r2SCAN gives V3MoCr2 (space group P4/mmm) a mean spins with what they induce (Cr) of 1.7 μB. r²SCAN+U predicts that Ca2ScCrO6 (space group P21/c) has a mean spins with what they induce (Cr) of 1 μB. r²SCAN+U gives Sr2ScCrO6 (space group C2/m) a mean spins with what they induce (Cr) of 1 μB. r2SCAN gives PdTcF6 (space group R-3) a mean spins with what they induce (Pd) of 2 μB and a mean spins with what they induce (Tc) of 3 μB. r2SCAN gives TiRhPdSn (space group I-4m2) a mean spins with what they induce (Ti) of 0.90 μB. r2SCAN predicts that GdNpO5 (space group C2/c) has a mean spins with what they induce (Gd) of 7 μB. r²SCAN+U+rVV10 predicts that RbMnSbCl6 (space group P312) has a mean spins with what they induce (Mn) of 5 μB. r2SCAN gives SrOsF6 (space group P-1) (remark: Some of its fitted couplings may be false, so none of these values can be relied on) a mean spins with what they induce (Os) of 2 μB. r²SCAN+U gives Li3Mn(HPO4)(PO4) (space group P21) a mean spins with what they induce (Mn) of 5 μB. r2SCAN gives Hf3FeNi2 (space group Cmmm) a mean spins with what they induce (Fe) of 1.4 μB. r2SCAN predicts that brannerite-type CuV2O6 (space group C2/m) has a mean spins with what they induce (Cu) of 1 μB. r²SCAN+U predicts that Ra3Mn2O8 (space group R-3m) has a mean spins with what they induce (Mn) of 2 μB.